DFT results

Calculations on SrCaAg10 (space group Pmmm) with r2SCAN yield a nearest neighbours (Ag–Ag) of 2.80 Å, a nearest neighbours (Ca–Ag) of 3.18 Å and a nearest neighbours (Sr–Ag) of 3.29 Å.
Calculations on Ba3Ga2Ge2 (space group Immm) (biaxially strained by -1.2% in the (001) plane) with r2SCAN yield a volume of 30.7 Å³ per atom.
With r²SCAN+rVV10, we obtain for ordered PbBr0.5Cl1.5 (space group P3m1) an energy above hull of 91 meV/atom, a cohesive energy of 3.22 eV/atom, a density of 5.26 g/cm³ and a formation energy with spin-orbit coupling of -1.177 eV/atom.
With r2SCAN, we obtain for CuZnF4 (space group C2/c) (at 300 K) a median speed (heat carriers along the best direction) of 1.8 km/s and a median lifetime (heat carriers along the best direction) of 3.7 ps.
Calculations on (HBr)(Br2) (space group P-1) with r²SCAN+rVV10 shifted to the HSE06 gap yield a refractive index at 589 nm (perpendicular to the ab plane) of 1.65, a refractive index at 589 nm (at 40° from a) of 1.83 and a refractive index at 589 nm (at 34° from b) of 3.07.
With HSE06, we obtain for LiBaSrOsO6 (space group F-43m) a theoretical band gap of 0.24 eV.
With PET-MAD-S 1.6+D3(BJ) (machine-learned potential), we obtain for Ca2HgZnS4 (space group R3m) a shear modulus (Hill average) of 5.61 GPa, a Young's modulus (Hill average) of 16.22 GPa, an elastic constant C11 of 65.24 GPa, an elastic constant C12 of 39.03 GPa, an elastic constant C13 of 38.09 GPa and an elastic constant C33 of 94.40 GPa.
With GAM, we obtain for ordered In0.2Ga0.2Al0.6Sb (space group Cm) (remark: doubtful: the gap is so narrow that the bands may be inverted) a mean electron mass of 0.02 electron masses.
Calculations on Zr5Ti7O24 (space group Pc) with r2SCAN yield an energy of formation of -3.49 eV per atom.
With r²SCAN+rVV10, we obtain for C5H5CuN4 (space group Pca2_1) an electrons per atom (filled shells, Cu 3d) of 9.6, a band centre from the valence band top (filled shells, Cu 3d) of -1.11 eV, an electrons per atom (filled shells, C 2p) of 2.4, a band centre from the valence band top (filled shells, C 2p) of -5.76 eV, an electrons per atom (filled shells, N 2p) of 3.6 and a band centre from the valence band top (filled shells, N 2p) of -5.43 eV.
Calculations on non-crystalline IGTO (In:Sn:Ga = 53:34:13) with r²SCAN+rVV10 (remark: a learned potential made the glass) yield a density of 6.57 g/cm³.
Calculations on marcasite-type RuSb2 (space group Pnnm) with HSE06 with spin–orbit coupling yield a undoped Seebeck coefficient (300 K) of 219 μV/K, a undoped Seebeck coefficient (600 K) of 162 μV/K and a undoped Seebeck coefficient (900 K) of 140 μV/K.